Calculated properties

At the PBEsol level, cubic RbBi2 (Fd-3m) shows a unit-cell volume (Z = 8) of 866.6 Å³.
According to vdW-DF-cx, monoclinic IrTe4 (P2/m) has a unit cell volume of 137.5 Å³, a number of atoms in the cell of 5 and a volume per atom of 27.50 Å³.
According to PET-MAD-S 1.6 (machine-learned potential), monoclinic YSc5N6 (C2/m) has a volume of the unit cell of 284.0 Å³ and a number of atoms in the cell of 24.
According to PBEsol, orthorhombic Ca2FeCo3Si4 (C222) has a unit cell volume of 292.1 Å³ and a number of formula units Z of 2.
At the PBE level, ThCr2Si2-type BaPd2As2 (I4/mmm) shows a unit cell volume (Z = 2) of 219.1 Å³ and a volume per atom of 21.91 Å³.
At the r2SCAN level, Cu3B7O13Br (F-43c) shows a cell volume V of 1707 Å³, a number of formula units Z of 8 and a volume per atom of 8.890 Å³.
At the r2SCAN level, InOF (F-43m) shows a unit cell volume of 140.9 Å³ and a number of atoms in the cell of 12.
According to HISS, rhombohedral BaIrNiCu (R3m) has a cell volume (hexagonal axes, Z = 3) of 248.7 Å³ and a volume per atom of 20.73 Å³.
At the vdW-DF3-opt2 level, tetragonal LiScO (P4/nmm) shows a volume of the unit cell of 76.62 Å³ and a number of atoms in the cell of 6.
According to HSE06, Zr5TaSi4 (P4/m) has a cell volume of 180.3 Å³ and a number of formula units Z of 1.
According to r2SCAN+rVV10, tetragonal Pb2SSe (I-42d) has a cell volume V of 597.1 Å³, a number of formula units Z of 4 and a volume per atom of 37.32 Å³.
According to PBE, NbW2 (P-3m1) has a unit-cell volume (Z = 1) of 49.92 Å³.
According to r2SCAN, monoclinic Co2Ni2PtAl5 (P2/m) has a unit cell volume (Z = 1) of 120.8 Å³ and a volume per atom of 12.08 Å³.
According to r2SCAN, cubic Y4FeGa12 (Im-3m) has a unit cell volume of 625.6 Å³ and a number of formula units Z of 2.
According to MS2, rocksalt HfN (Fm-3m) has a conventional cell volume of 90.89 Å³, a number of formula units Z of 4 and a volume per atom of 11.36 Å³.
According to PET-OMAD-S (machine-learned potential), L21 NbRu2Al has a unit cell volume (16 atoms) of 229.6 Å³.
According to r2SCAN+rVV10, orthorhombic Y2Ge (Pnma) has a volume of the unit cell (Z = 4) of 308.9 Å³.
At the Stillinger-Weber (force field) level, tetragonal Hg2Cd5S7 (I-4m2) shows a cell volume V (Z = 2) of 697.7 Å³.
At the PBEsol level, β′-AgZn (Pm-3m) shows a cell volume V of 30.32 Å³ and a number of formula units Z of 1.
According to r2SCAN+rVV10, monoclinic ScGa2CrSe6 (Cm) has a unit cell volume of 946.8 Å³ and a number of atoms in the cell of 40.
According to r2SCAN, Ag4Au7Ga (P-1) has a cell volume of 221.8 Å³, a number of atoms in the cell of 12 and a volume per atom of 18.48 Å³.
At the r2SCAN level, filled skutterudite LaFe4Sb12 shows a cell volume (34 atoms) of 771.8 Å³.
According to r2SCAN, Sc2VInN (P4/mmm) has a conventional cell volume (Z = 1) of 81.85 Å³.
According to PBEsol, chalcopyrite ZnSnAs2 has a unit cell volume (16 atoms) of 401.3 Å³.